Computed values

| Formula | Symmetry | Functional | Result |
|---|---|---|---|
| Sr11In3Al4 | Fm-3m | r2SCAN | absolute value of the nuclear quadrupole coupling constant of aluminum 5.61 MHz; frequency of the uppermost Al NQR line 1.68 MHz |
| tetragonal Ti-Ir-In compound Ti2Ir2In | P4/mbm, No. 127 | r2SCAN | absolute value of the nuclear quadrupole coupling constant of indium 146 MHz; frequency of the uppermost In NQR line 24.3 MHz |
| orthorhombic ZnNi2TeO6 | Pnnm, No. 58 | r2SCAN+U | absolute value of the nuclear quadrupole coupling constant of nickel 3.84 MHz; frequency of the uppermost Ni NQR line 1.96 MHz; main component V_zz of the EFG tensor at Te 12.9 ×10²¹ V/m²; Te-site field-gradient asymmetry parameter 0.13 |
| CuZn2SbSe4 | I-42m | r2SCAN+rVV10 | absolute value of the nuclear quadrupole coupling constant of zinc 3.98 MHz; frequency of the uppermost Zn NQR line 1.19 MHz; main component V_zz of the EFG tensor at Sb -5.37 ×10²¹ V/m²; Sb-site field-gradient asymmetry parameter 0.00; absolute value of the nuclear quadrupole coupling constant of antimony 70.5 MHz; frequency of the uppermost Sb NQR line 21.1 MHz |
| triclinic C11H8Cl4N3ORe | P-1, No. 2 | r2SCAN+rVV10 | absolute value of the nuclear quadrupole coupling constant of oxygen 4.64 MHz; frequency of the uppermost O NQR line 1.38 MHz |
| Zr2NiAl2 | C2/c | r2SCAN | absolute value of the nuclear quadrupole coupling constant of nickel 12.6 MHz; frequency of the uppermost Ni NQR line 6.29 MHz; main component V_zz of the EFG tensor at Al -1.51 ×10²¹ V/m²; Al-site field-gradient asymmetry parameter 0.69; absolute value of the nuclear quadrupole coupling constant of aluminum 5.36 MHz; frequency of the uppermost Al NQR line 1.49 MHz |
| Ba3Sr2Mg2Au4 | P-3m1 | r2SCAN+rVV10 | absolute value of the nuclear quadrupole coupling constant of magnesium 10.2 MHz; frequency of the uppermost Mg NQR line 3.06 MHz |
| hexagonal YbNi2H6 (ytterbium nickel hydride) | P6/mmm, No. 191 | r2SCAN | absolute value of the nuclear quadrupole coupling constant of hydrogen 0.034 MHz; frequency of the uppermost H NQR line 0.029 MHz |
| K2Sc2TiS6 | C2/m | r2SCAN | absolute value of the nuclear quadrupole coupling constant of scandium 1.46 MHz; frequency of the uppermost Sc NQR line 0.310 MHz; main component V_zz of the EFG tensor at Ti -0.39 ×10²¹ V/m²; Ti-site field-gradient asymmetry parameter 0.96; absolute value of the nuclear quadrupole coupling constant of titanium 2.34 MHz; frequency of the uppermost Ti NQR line 0.451 MHz |
| monoclinic La-Zn-In compound LaZnIn4 | P2_1/m, No. 11 | r2SCAN | absolute value of the nuclear quadrupole coupling constant of zinc 1.83 MHz; frequency of the uppermost Zn NQR line 0.547 MHz |
| orthorhombic LaB (lanthanum boride) | Cmcm, No. 63 | r2SCAN+rVV10 | absolute value of the nuclear quadrupole coupling constant of boron 1.41 MHz; frequency of the uppermost B NQR line 0.703 MHz |
| orthorhombic K2TcN3 (potassium technetium nitride) | Cmcm, No. 63 | r2SCAN | absolute value of the nuclear quadrupole coupling constant of technetium 12.4 MHz; frequency of the uppermost Tc NQR line 1.93 MHz |
| trigonal CsNaSnF6 (cesium sodium tin fluoride) | P312, No. 149 | r2SCAN | absolute value of the nuclear quadrupole coupling constant of sodium 1.45 MHz; frequency of the uppermost Na NQR line 0.726 MHz; main component V_zz of the EFG tensor at Sn 1.08 ×10²¹ V/m²; Sn-site field-gradient asymmetry parameter 0.00; main component V_zz of the EFG tensor at F 10.7 ×10²¹ V/m²; F-site field-gradient asymmetry parameter 0.05 |
| tetragonal CaNiGe (calcium nickel germanide) | I4_1md, No. 109 | r2SCAN | absolute value of the nuclear quadrupole coupling constant of nickel 11.8 MHz; frequency of the uppermost Ni NQR line 6.34 MHz; main component V_zz of the EFG tensor at Ge -8.76 ×10²¹ V/m²; Ge-site field-gradient asymmetry parameter 0.88; absolute value of the nuclear quadrupole coupling constant of germanium 41.5 MHz; frequency of the uppermost Ge NQR line 6.46 MHz |
| cubic Mo3Zn3N (molybdenum zinc nitride) | Fd-3m, No. 227 | r2SCAN | absolute value of the nuclear quadrupole coupling constant of nitrogen 0.115 MHz; frequency of the uppermost N NQR line 0.086 MHz |
| cubic Cu3ZnFe4O12 (copper zinc iron oxide) | Im-3, No. 204 | r2SCAN+U | absolute value of the nuclear quadrupole coupling constant of zinc 3.57 MHz; frequency of the uppermost Zn NQR line 1.07 MHz; main component V_zz of the EFG tensor at Fe -3.01 ×10²¹ V/m²; Fe-site field-gradient asymmetry parameter 0.61; main component V_zz of the EFG tensor at O -9.88 ×10²¹ V/m²; O-site field-gradient asymmetry parameter 0.36 |
| tetragonal LaNiCuGe2 (lanthanum nickel copper germanide) | P4/nmm, No. 129 | r2SCAN | absolute value of the nuclear quadrupole coupling constant of nickel 8.23 MHz; frequency of the uppermost Ni NQR line 4.12 MHz; main component V_zz of the EFG tensor at Cu -1.02 ×10²¹ V/m²; Cu-site field-gradient asymmetry parameter 0.00; absolute value of the nuclear quadrupole coupling constant of copper 5.44 MHz; frequency of the uppermost Cu NQR line 2.72 MHz |
| K2Pu2HfSe6 | C2/m | r2SCAN+rVV10 | absolute value of the nuclear quadrupole coupling constant of hafnium 194 MHz; frequency of the uppermost Hf NQR line 38.2 MHz |
| tetragonal Sr-Mg-Zn-Ga compound SrMg2ZnGa | I4mm, No. 107 | r2SCAN | absolute value of the nuclear quadrupole coupling constant of magnesium 1.78 MHz; frequency of the uppermost Mg NQR line 0.507 MHz; main component V_zz of the EFG tensor at Zn -2.27 ×10²¹ V/m²; Zn-site field-gradient asymmetry parameter 0.00; absolute value of the nuclear quadrupole coupling constant of zinc 6.70 MHz; frequency of the uppermost Zn NQR line 2.01 MHz |
| tetragonal La4PdGe2 (lanthanum palladium germanide) | I-42d, No. 122 | r2SCAN | absolute value of the nuclear quadrupole coupling constant of palladium 315 MHz; frequency of the uppermost Pd NQR line 94.4 MHz; main component V_zz of the EFG tensor at Ge -3.44 ×10²¹ V/m²; Ge-site field-gradient asymmetry parameter 0.74; absolute value of the nuclear quadrupole coupling constant of germanium 16.3 MHz; frequency of the uppermost Ge NQR line 2.59 MHz |
| HfTi2InC | P4/mmm | r2SCAN | absolute value of the nuclear quadrupole coupling constant of titanium 68.6 MHz; frequency of the uppermost Ti NQR line 14.7 MHz; main component V_zz of the EFG tensor at In 3.46 ×10²¹ V/m²; In-site field-gradient asymmetry parameter 0.03; absolute value of the nuclear quadrupole coupling constant of indium 64.6 MHz; frequency of the uppermost In NQR line 10.8 MHz |
| Ti3Ir2In3 | P-62m | r2SCAN | absolute value of the nuclear quadrupole coupling constant of indium 152 MHz; frequency of the uppermost In NQR line 24.9 MHz |
| rhombohedral Nb-V-Cr compound Nb2V3Cr | R-3m, No. 166 | r2SCAN | absolute value of the nuclear quadrupole coupling constant of vanadium 1.96 MHz; frequency of the uppermost V NQR line 0.417 MHz; main component V_zz of the EFG tensor at Cr 2.21 ×10²¹ V/m²; Cr-site field-gradient asymmetry parameter 0.00; absolute value of the nuclear quadrupole coupling constant of chromium 8.00 MHz; frequency of the uppermost Cr NQR line 4.00 MHz |
| KCa(CO3)2 | C2/c | r2SCAN | absolute value of the nuclear quadrupole coupling constant of calcium 1.56 MHz; frequency of the uppermost Ca NQR line 0.334 MHz; main component V_zz of the EFG tensor at C 2.98 ×10²¹ V/m²; C-site field-gradient asymmetry parameter 0.14 |